First-principles data

With r²SCAN+U, we obtain for K3FeF6 (Fm-3m) a ΔE_f of -2.91 eV/atom. Calculations on HfNiYN3 (Pnma, No. 62) with DFT-r2SCAN yield a ΔE_f of -1.35 eV/atom.